We ran r2SCAN+U on Cs$_2$F$_6$FeTl in Fm$\bar{3}$m and found that its compression modulus is 40 GPa.

When AlAs$_3$In$_2$ in P$\bar{3}$m1 is calculated with DFT (PBEsol), the lowest optical phonon frequency at Γ (imaginary shown as negative) is 48.74 cm-1.

We ran r2SCAN+rVV10 shifted to the HSE06 gap on PrRbS$_2$ in R$\bar{3}$m and found that its ordinary refractive index at 589 nm is 2.31 and its n (E ∥ c, λ = 589 nm) is 2.17.

We ran HSEsol on GaO$_4$V in P2/c and found that its volume is 15.6 Å^3/atom.

When Cr$_2$O$_7$Zn in P2$_1$ is calculated with r2SCAN shifted to the HSE06 gap, the index of refraction at 589 nm for light polarized 42° from the c-axis is 2.05, the refractive index along the b axis at 589 nm is 2.09 and the 589 nm refractive index along an indicatrix axis inclined at 27° to a is 2.10.

We ran GW (G₀W₀@r2SCAN) on BeSb$_2$Si in I$\bar{4}$2d and found that its calculated E$_g$^dir is 1.394 eV.

We ran DFT (r2SCAN) on Ca$_2$Ga$_2$Ni$_4$Y in C2/m and found that its ρλ along the worst axis is 21.7 ×10⁻¹⁶ Ω m².

We ran DFT (r2SCAN) on TiW in Fd$\bar{3}$m and found that its wavenumber shift per unit pressure of the highest-lying mode is 1.0 cm-1/GPa, its mode Grüneisen parameter of the highest-frequency phonon is 0.68, its lowest mode gamma of vibrations at 50 cm-1 or higher is 0.68 and its K$_0$ is 181 GPa.

When BaTeSe in Imm2 is calculated with r2SCAN+rVV10, the intensity reflection coefficient at 450 nm is 29 %, the intensity reflection coefficient at 550 nm is 29 %, the intensity reflection coefficient at 633 nm is 34 % and the intensity reflection coefficient at 650 nm is 35 %.

We ran DFT (r2SCAN) on As$_2$Ho$_2$Ni in P6$_3$/mmc and found that its mean Bader basin volume V$_{Bader}$ of Ho is 16.0 Å3, its mean Bader basin volume V$_{Bader}$ of Ni is 15.0 Å3 and its mean Bader basin volume V$_{Bader}$ of As is 27.0 Å3.

We ran hybrid DFT (HSE06) on the Ca 2p3/2 core level of beta-Ca$_2$O$_4$Si and found that its core-electron binding energy (CEBE) measured from the VB top is 343.15 eV.

When a (010)-oriented surface of AsPSe$_3$ in Pnn2 is calculated with r2SCAN+D4, the surface ionization energy is 5.53 eV.

We ran r2SCAN+rVV10 on Br$_7$FTl$_3$ in Cm and found that its Fermi-level DOS including spin-orbit effects is 0.23 per eV per atom.

When La2CuN in Cmcm is calculated with DFT (r2SCAN), the main component V$_{zz}$ of the EFG tensor at Cu is 7.56 ×10²¹ V/m², the Cu-site field-gradient asymmetry parameter is 0.84, the Cu quadrupolar coupling magnitude is 40.2 MHz, the highest pure quadrupole resonance frequency of copper is 22.4 MHz, the main component V$_{zz}$ of the EFG tensor at N is -1.57 ×10²¹ V/m² and the N-site field-gradient asymmetry parameter is 0.01.

When CoGa$_4$LaRh$_2$ in R$\bar{3}$m is calculated with DFT (r2SCAN), the Co quadrupolar coupling magnitude is 12.6 MHz, the highest pure quadrupole resonance frequency of cobalt is 2.70 MHz, the main component V$_{zz}$ of the EFG tensor at Rh is -0.88 ×10²¹ V/m² and the Rh-site field-gradient asymmetry parameter is 0.25.

We ran r2SCAN + SOC on Ba2MnNbO6 in I4/mmm and found that its local orbital moment on Mn for spin quantisation along the c axis is -0.026 μ_B and its Mn orbital moment for magnetization along [1 $\bar{1}$ 0] is -0.004 μ_B.